DFT results

spinel cadmium gallate [Fd-3m, #227] by GFN1-xTB (tight binding) -> volume of the conventional unit cell (56 atoms) 688.3 Å³
Pt7Pd [Fm-3m] by WC -> volume of the conventional unit cell (32 atoms) 482.1 Å³